Al₂AsGa₄Sb₅ (C2) (biaxial ε∥ = -0.5%, (001) plane) was studied in PBEsol, where its V/N equals 27.5 Å3/atom.
La₃Mg₄Pd₄ (Immm) was studied in r2SCAN, where its unscreened intraband plasma energy equals 3.26 eV, its minimum unscreened plasma energy over polarizations equals 2.85 eV, its energy of the lowest-lying plasmon equals 10.40 eV, its localised surface plasmon Q factor (−ε1/ε2) for 633 nm light equals 0.56, its total solar absorptance of an opaque surface equals 37 % and its visible transmittance T_vis at a film thickness of 10 nm equals 35 %.
Within r2SCAN+rVV10, AsBaCuS₄ (I-4) is found to have a highest phonon frequency ω_max of 399 cm-1, a zone-center wavenumber νLO of the highest longitudinal mode of 389 cm-1, a centroid of the phonon DOS of 188 cm-1, an equivalent Debye temperature for the first phonon frequency moment of 360 K, a width of the widest forbidden frequency range between phonon bands of 70 cm-1 and an energy of zero-point lattice vibrations of 34.9 meV/atom.
Within r2SCAN, Ti2Nb5Mo4 (C2/m) is found to have an enthalpy of formation of -0.07 eV atom⁻¹.
A Vac_Fe⁰ center (next to 2 Fe, 8 Ni and 2 Pt) in Fe₃Ni₄Pt (I4/mmm) (32-atom supercell, referenced to the pure elements) was studied in MACE-MPA-0 (machine-learned potential), where its E_f equals 1.46 eV.
Within r2SCAN, B₂Ir₅Mn₂Si (P4/mbm) is found to have a mean atoms-in-molecules (AIM) basin volume for Mn of 9.9 Å³, a mean atoms-in-molecules (AIM) basin volume for Ir of 16.9 Å³, a mean atoms-in-molecules (AIM) basin volume for Si of 8.5 Å³ and a mean atoms-in-molecules (AIM) basin volume for B of 6.1 Å³.
F₆FrMo (Immm) was studied in r2SCAN+U, where its effective mass of electrons along the crystallographic b axis equals 39 mₑ and its electron m* (∥ a) equals 44 mₑ.
Within r2SCAN, Ge₂RuY₂ (C2/m) is found to have an elastic stiffness constant C11 of 165 GPa, an elastic stiffness constant C12 of 73.6 GPa, an elastic stiffness constant C13 of 53.1 GPa, an elastic stiffness constant C22 of 183 GPa, an elastic stiffness constant C23 of 71.3 GPa and an elastic stiffness constant C33 of 194 GPa.